First-principles data

suolunite (Ca2Si2O5(OH)2·H2O) [#43] by r²SCAN => K/μ 1.48, longitudinal sound velocity vL 6.75 km s⁻¹, vt 4.02 km s⁻¹, Debye-averaged speed of sound 4.45 km s⁻¹, Debye temperature (ΘD) 610 K, κ_min 1.7 W m-1 K-1
BaLa2Si6 [#191] by r²SCAN (remark: metallic, and in good metals electrons carry most of the heat) => K/μ 2.77, longitudinal sound velocity vL 4.70 km s⁻¹, vt 2.32 km s⁻¹, Debye-averaged speed of sound 2.60 km s⁻¹, Debye temperature (ΘD) 273 K, κ_min 0.65 W m-1 K-1
V6MoIr [#38] by r²SCAN (remark: metallic, and in good metals electrons carry most of the heat) => K/μ 3.16, longitudinal sound velocity vL 6.05 km s⁻¹, vt 2.85 km s⁻¹, Debye-averaged speed of sound 3.21 km s⁻¹, Debye temperature (ΘD) 402 K, κ_min 1.2 W m-1 K-1
Sc6Ir5Ag [#71] by r²SCAN (remark: metallic, and in good metals electrons carry most of the heat) => K/μ 2.96, longitudinal sound velocity vL 4.64 km s⁻¹, vt 2.24 km s⁻¹, Debye-averaged speed of sound 2.52 km s⁻¹, Debye temperature (ΘD) 291 K, κ_min 0.77 W m-1 K-1
CdO (cadmium monoxide) [#160] by r²SCAN => K/μ 6.53, longitudinal sound velocity vL 4.44 km s⁻¹, vt 1.58 km s⁻¹, Debye-averaged speed of sound 1.80 km s⁻¹, Debye temperature (ΘD) 211 K, κ_min 0.66 W m-1 K-1; vs lab value: CdO (Fm-3m): Debye temperature 450 K
Ru2InP [#59] by r²SCAN (remark: metallic, and in good metals electrons carry most of the heat) => K/μ 2.31, longitudinal sound velocity vL 5.43 km s⁻¹, vt 2.84 km s⁻¹, Debye-averaged speed of sound 3.18 km s⁻¹, Debye temperature (ΘD) 376 K, κ_min 0.98 W m-1 K-1
Sc3Pd2 [#127] by r²SCAN (remark: metallic, and in good metals electrons carry most of the heat) => K/μ 6.03, longitudinal sound velocity vL 4.56 km s⁻¹, vt 1.68 km s⁻¹, Debye-averaged speed of sound 1.91 km s⁻¹, Debye temperature (ΘD) 210 K, κ_min 0.60 W m-1 K-1
La8PtP3Te4 [#166] by r²SCAN+rVV10 (remark: metallic, and in good metals electrons carry most of the heat) => K/μ 1.86, longitudinal sound velocity vL 4.18 km s⁻¹, vt 2.34 km s⁻¹, Debye-averaged speed of sound 2.60 km s⁻¹, Debye temperature (ΘD) 248 K, κ_min 0.50 W m-1 K-1
MnHf3Se8 [#166] by r²SCAN+rVV10 (remark: metallic, and in good metals electrons carry most of the heat) => K/μ 1.96, longitudinal sound velocity vL 2.85 km s⁻¹, vt 1.57 km s⁻¹, Debye-averaged speed of sound 1.75 km s⁻¹, Debye temperature (ΘD) 179 K, κ_min 0.39 W m-1 K-1
Cd(C4H3N2Cl)2(SCN)2 [#2] by r²SCAN+rVV10 => K/μ 1.90, longitudinal sound velocity vL 3.36 km s⁻¹, vt 1.87 km s⁻¹, Debye-averaged speed of sound 2.08 km s⁻¹, Debye temperature (ΘD) 256 K, κ_min 0.67 W m-1 K-1
LaCuTeS [#14] by r²SCAN => K/μ 1.89, longitudinal sound velocity vL 4.19 km s⁻¹, vt 2.33 km s⁻¹, Debye-averaged speed of sound 2.60 km s⁻¹, Debye temperature (ΘD) 269 K, κ_min 0.60 W m-1 K-1
Ca3Pd3Zn [Cmcm] by r²SCAN (remark: metallic, and in good metals electrons carry most of the heat) => K/μ 2.42, longitudinal sound velocity vL 4.21 km s⁻¹, vt 2.18 km s⁻¹, Debye-averaged speed of sound 2.44 km s⁻¹, Debye temperature (ΘD) 259 K, κ_min 0.61 W m-1 K-1